Cr₃GaHfSe₈ (space group R3m, no. 160), neutral missing Cr atom (V_Cr), 26-atom host supercell by PBEsol+DMFT -> largest lasting moment of a d shell in the paramagnet 3.219 μB, largest instantaneous moment of a d shell 3.436 μB
FeCO₃ (space group C2/c, no. 15) by r²SCAN+U -> elastic constant (C44) 34.9 GPa, elastic constant (C55) 28.6 GPa, elastic constant (C66) -22.7 GPa, elastic constant (C15) -9.9 GPa, elastic constant (C25) -5.0 GPa, elastic constant (C35) -3.9 GPa
NiRhTeO₆ (space group P4₂nm, no. 102) by r²SCAN+U -> gap slope with pressure 0.9 meV/GPa, calculated gap slope with log volume -0.18 eV, calculated least direct gap slope with log volume -0.92 eV, log moment slope with log volume 0.00, hydrostatic bulk modulus 210 GPa
alpha-GaO(OH) by HSE06 -> net magnetic moment 0.00 μB/atom
TiSi₃O₈ (space group C2/m, no. 12) by HSE06+BSE -> binding energy of the lowest direct exciton 0.783 eV, refractive index at 589 nm with excitons 2.049
BSeS (space group P1̄, no. 2) by r²SCAN+rVV10 -> shear modulus 10.7 GPa, Young's modulus 26.1 GPa, Poisson ratio 0.22, density 2.99 g/cm³, hydrostatic bulk modulus 11.4 GPa, universal anisotropy index 7.0
TlCuScCl₆ (space group C2, no. 5) by r²SCAN+rVV10 -> calculated least direct gap 1.10 eV, calculated band gap with spin-orbit coupling 1.02 eV
HfRuAl5 (space group P4/mmm) by r2SCAN -> elastic constant (C11) 235 GPa, elastic constant (C12) 48.3 GPa, elastic constant (C13) 81.1 GPa, elastic constant (C33) 236 GPa, elastic constant (C44) 81.3 GPa, elastic constant (C66) 57.9 GPa